PBE+D3 gives Ge$_{2}$SnSiO$_{8}$ in Pmmm, orthorhombic a unit cell volume of 120.6 Å³ and a number of formula units Z of 1.
r2SCAN gives Au$_{3}$PdSr$_{2}$Ge$_{4}$ in P$\bar{4}$m2, tetragonal a unit cell volume of 211.2 Å³ and a number of formula units Z of 1.
r2SCAN predicts that Ru$_{2}$Y$_{5}$O$_{12}$ in C2/m, monoclinic has a unit cell volume of 497.4 Å³ and a number of atoms in the cell of 38.
HSEsol predicts that Ba$_{2}$SiSe$_{4}$ in P2$_{1}$/m, monoclinic has a unit cell volume (14 atoms) of 413.6 Å³.
PBEsol gives Ru$_{2}$Sc$_{3}$Mg in P4/mmm, tetragonal a unit cell volume (6 atoms) of 110.6 Å³.
Stillinger-Weber (force field) predicts that Zn$_{4}$CdS$_{5}$ in R3m, rhombohedral has a unit cell volume (hexagonal axes) of 621.7 Å³, a number of formula units Z of 3 and a volume per atom of 20.72 Å³.
PBE predicts that AlGaNP in P3m1, trigonal has a unit cell volume of 63.72 Å³ and a number of formula units Z of 1.
r2SCAN gives SnTa$_{6}$Te in Cmcm, orthorhombic a unit cell volume (32 atoms) of 679.7 Å³ and a volume per atom of 21.24 Å³.
r2SCAN predicts that Mg2Si in P-62m has a unit cell volume of 175.1 Å³ and a number of formula units Z of 3.
LDA gives rock salt CaTe a unit cell volume (Z = 4) of 239.3 Å³.
r2SCAN predicts that GaLi$_{3}$As$_{2}$ in Cmce, orthorhombic has a unit cell volume of 867.4 Å³, a number of formula units Z of 8 and a volume per atom of 18.07 Å³.
r2SCAN predicts that YScAu in Pnma has a unit cell volume of 285.2 Å³, a number of atoms in the cell of 12 and a volume per atom of 23.77 Å³.
r2SCAN+U predicts that Mg24CdZn4Ni3O32 in I4/mmm has a unit cell volume (Z = 2) of 1213 Å³.
PBEsol gives lithium niobate-type ZnGeO$_{3}$ a unit cell volume (hexagonal axes) of 286.7 Å³ and a number of formula units Z of 6.
r2SCAN+D3(BJ) predicts that ordered GaTe$_{0.25}$Se$_{0.75}$ in Cm, monoclinic has a unit cell volume (32 atoms) of 833.2 Å³.
HSEsol predicts that Ga$_{5}$In$_{2}$P$_{7}$ in R3m, rhombohedral has a unit cell volume (hexagonal axes, 42 atoms) of 896.1 Å³.